Sr3BiN (P63/mmc) (at 600 K) was studied in r²SCAN+rVV10, where its intragranular κ_lat along the a axis (grain size 100 nm) equals 0.72 W/(m·K), its κ_L ∥ b (within one 100 nm grain) equals 0.72 W/(m·K) and its phonon thermal conductivity in the c direction inside one 100 nm grain equals 2.8 W/(m·K).
Within r2SCAN, Ba8Pd2In (C2/m) is found to have an EFG V_zz (Pd) of -8.54 ×10²¹ V/m², a Pd quadrupolar asymmetry parameter η_Q of 0.09, a Pd quadrupolar coupling constant C_Q (absolute value) of 136 MHz, a highest zero-field quadrupole resonance frequency of the Pd nuclei of 40.8 MHz, an EFG V_zz (In) of -3.65 ×10²¹ V/m² and an In quadrupolar asymmetry parameter η_Q of 0.24.